Simulation summary

Rb6Au4BrCl (I4/mmm), on the lattice of Cs6Au4BrCl by r²SCAN -> lowest optical phonon at the zone centre (negative if imaginary) 19.76 cm⁻¹, mean electronic relative permittivity 3.808, long-wavelength refractive index (mean over directions) 1.952
La3CrN5 (I4/mcm) by r²SCAN -> mean Bader charge (La) 1.91 e, mean Bader charge (Cr) 1.74 e, mean Bader charge (N) -1.49 e
Tb2Al (Pnma) by r²SCAN -> field gradient Vzz (Al) -0.94 ×10²¹ V/m², field gradient's asymmetry (Al) 0.54, quadrupole coupling size (Al) 3.33 MHz, highest NQR line (Al) 0.950 MHz
HoGa (Cmcm), gap: HSE06, wavelength: 300, period: 100, width: 30, height: 150 by Meep, on r²SCAN -> wire grid's extinction ratio at 300 nm 27.1 dB, wire grid's transmittance at 300 nm 56 %
TiRuPtGa (I-4m2), 99Ru Mössbauer spectrum by r²SCAN -> isomer shift against Ru metal (Ru) -0.40 mm/s, quadrupole coupling (Ru) 0.31 mm/s, field gradient Vzz (Ru) 4.05 ×10²¹ V/m², field gradient's asymmetry (Ru) 0.00
Er5Ni2Te2 (Cmcm) by r²SCAN -> nearest neighbours (Ni–Ni) 2.47 Å, nearest neighbours (Er–Ni) 2.77 Å, nearest neighbours (Er–Te) 3.10 Å
BiAl(BO3)2(10-1) (C2), O termination above O by r²SCAN -> filled surface states above valence top 0.68 eV, tensile surface stress averaged over directions -0.5 N/m
Ca3Ga3Al (C2/m) by r²SCAN -> elastic constant (C11) 78.6 GPa, elastic constant (C12) 39.2 GPa, elastic constant (C13) 26.7 GPa, elastic constant (C22) 72.0 GPa, elastic constant (C23) 25.0 GPa, elastic constant (C33) 91.3 GPa
B2SeS2 (I41md) by r²SCAN -> isochoric specific heat at 298 K 0.542 J/(g K)
NbRhGa (P-62m) by r²SCAN -> resistivity times mean free path along worst axis 31.2 ×10⁻¹⁶ Ω m²
BaZnS2 (Pnma) by r²SCAN+rVV10 -> electron density of states mass 0.72 m_e, effective density of conduction states at 300 K 1.5e+19 per cm³, distance to the next conduction band 0.23 eV, hole mass 2.7 m_e, hole density of states mass 6.7 m_e, effective density of valence states at 300 K 4.4e+20 per cm³
SrAg2SnS4 (I222), electrons by r²SCAN with spin–orbit coupling (remark: The undoped crystal's own electrons and holes change the coefficient by 10 μV/K or more up to 10¹⁸ per cm³ at 900 K, and the second set's often at heavier doping and lower temperature too. Those values hang on the gap, and on giving electrons and holes the same relaxation time. r2SCAN usually makes a gap too narrow. HSE06 gives these bands a gap of 1.11 eV) -> Seebeck coefficient at 300 K (doping 1e+18 per cm³) -347 μV/K, Seebeck coefficient at 300 K (doping 1e+19 per cm³) -164 μV/K, Seebeck coefficient at 300 K (doping 1e+20 per cm³) -47 μV/K
MgGa2SnN4 (I-4) by HSE06 -> theoretical band gap 2.39 eV
Ag2SeS (Cm) by AM05 -> volume 20.1 Å³ per atom
LaNiPdSnSb (P4/nmm) by r²SCAN -> volume 21.5 Å³ per atom
Rb2PtTe2 (Immm), at 300 K by r²SCAN+rVV10 -> lattice thermal conductivity 1.9 W/(m K), isotopically pure lattice thermal conductivity 1.9 W/(m K), lattice thermal conductivity in 100 nm grains 1.3 W/(m K), lattice thermal diffusivity 1.6 mm²/s, isochoric heat capacity 1.18 MJ/(m³ K), heat capacity weighted anharmonic linewidth percent of frequency 2.4
β-potassium carbonate (C2/c), native oxygen interstitial by r²SCAN with HSE06 band edges -> zero phonon line (hole capture at charge -2) 3.35 eV, relaxation energy (hole capture at charge -2) 1.17 eV, mean phonon energy (hole capture at charge -2) 54 meV, lower bound on the Huang Rhys factor (hole capture at charge -2) 21.5, classical barrier to nonradiative capture (hole capture at charge -2) 1.01 eV, emission peak if radiative (hole capture at charge -2) 2.17 eV
Ti6CoGe2 (P-62m) by r²SCAN -> shear modulus 73.9 GPa, Young's modulus 188 GPa, Poisson ratio 0.27, density 5.80 g/cm³, hydrostatic bulk modulus 137 GPa, universal anisotropy index 0.73
ScZr6Zn (Amm2) by r²SCAN -> permittivity at 633 nm (ε1) -2.9, permittivity at 633 nm (ε2) 25
NaTaSiO5 (C2/c) by r²SCAN -> field gradient Vzz (Na) -1.55 ×10²¹ V/m², field gradient's asymmetry (Na) 0.93, quadrupole coupling size (Na) 3.89 MHz, highest NQR line (Na) 2.21 MHz, field gradient Vzz (Ta) -21.7 ×10²¹ V/m², field gradient's asymmetry (Ta) 0.71
Al2Te5 (Cmc21) by r²SCAN+rVV10 -> electron mass (along a) 0.18 m_e, electron mass (along c) 0.79 m_e, electron mass (along b) 2.5 m_e
IrTaO4 (I41md), at 300 K by r²SCAN -> lattice thermal conductivity 14 W/(m K), isotopically pure lattice thermal conductivity 14 W/(m K), lattice thermal conductivity in 100 nm grains 7.4 W/(m K), lattice thermal diffusivity 5.1 mm²/s, isochoric heat capacity 2.68 MJ/(m³ K), heat capacity weighted anharmonic linewidth percent of frequency 1.2
Ba2CdS3 (Pnma) by r²SCAN+rVV10 -> vibrational free energy (50 K) 27 meV/atom, vibrational free energy (100 K) 22 meV/atom, vibrational free energy (200 K) -1 meV/atom, vibrational free energy (298 K) -35 meV/atom, vibrational free energy (600 K) -181 meV/atom, vibrational free energy (1000 K) -435 meV/atom
LaNi2SbP (P4/nmm) by r²SCAN -> mean Bader charge (La) 1.56 e, mean Bader charge (Ni) -0.19 e, mean Bader charge (Sb) -0.49 e, mean Bader charge (P) -0.69 e